crystal; symmetry; functional; result
HgAg5SbO6; P-31c, no. 163; r²SCAN; unit-cell volume (Z = 2) 376.7 Å³
Al5Ga3; Cmmm, no. 65; r²SCAN; unit-cell volume (16 atoms) 261.6 Å³
phi-AgIn2; I4/mcm; HSE; "unit-cell volume 272.2 Å³; number of atoms in the cell 12"
Tl4RbK3S4; P3m1, no. 156; GGA-PBEsol; "unit-cell volume (12 atoms) 378.6 Å³; volume per atom 31.55 Å³"